Computed values

We ran r2SCAN on MnFeIr₂ [P4/mmm, No. 123] and found that its local magnetic moment on Mn is -3.46 μ_B, its local magnetic moment on Fe is 3.30 μ_B and its local magnetic moment on Ir is 0.44 μ_B.

We ran r2SCAN on Sm₂Cu₃As₃ [Pnma, No. 62] and found that its V/N is 18.7 Å^3/atom.

When Ba₂NbO₄ [P4/mmm, No. 123] is calculated with r2SCAN, the modulus of rigidity (G) is 64 GPa and the elastic modulus (E) is 164 GPa.

When the (0001) AgInTeSe surface [R3m, No. 160] (Ag-terminated, with Te beneath) is calculated with r2SCAN+rVV10, the work function φ is 4.19 eV.

When a-Si₀.₈₄Mg₀.₁P₀.₀₆O₁.₉₃ is calculated with r2SCAN+rVV10 (remark: a learned potential made the glass), the harmonic specific heat at 100 K is 0.264 J/(g K), the harmonic specific heat at 150 K is 0.417 J/(g K), the harmonic specific heat at 200 K is 0.546 J/(g K), the harmonic specific heat at 250 K is 0.654 J/(g K), the harmonic specific heat at 300 K is 0.744 J/(g K) and the harmonic specific heat at 400 K is 0.882 J/(g K).

We ran r2SCAN on natisite-type lithium titanosilicate and found that its magnetic moment is 0.00 μB per atom.

We ran HSE06 on the (20-1) surface of Ag2CdGeTe2Se2 [C2] (ending in Te over Ge, from the bulk band edges) and found that its surface ionization energy is 5.65 eV.

We ran r2SCAN on Y₁₁Ni₄Al₉ [Cmmm, No. 65] and found that its D(E_F) is 0.46 per eV per atom.